Simulation summary

Formula; Symmetry; Method; Remark; Result
PbBO3; R-3; r2SCAN; -; "electron self-trapping energy 0.55 eV; depth of the self-trapped electron's level 1.58 eV"
orthorhombic Rb3VO4; No. 62; r2SCAN; -; "electron self-trapping energy 0.85 eV; depth of the self-trapped electron's level 1.90 eV; self-trapping energy of an electron on a metal or metalloid 0.85 eV"
Ba7SrPb6Ti2O24; R3; r2SCAN; no self-trapped carrier was found; electron self-trapping energy 0.00 eV
rhombohedral perovskite HgTiO3; No. 161; r2SCAN; no self-trapped carrier was found; electron self-trapping energy 0.00 eV
tetragonal TiSn2O4; No. 135; r2SCAN; -; "electron self-trapping energy 0.31 eV; depth of the self-trapped electron's level 0.98 eV"
zircon-type ZrSiO4; -; r2SCAN; -; "electron self-trapping energy 0.57 eV; self-trapping energy of an electron on a metal or metalloid 0.57 eV"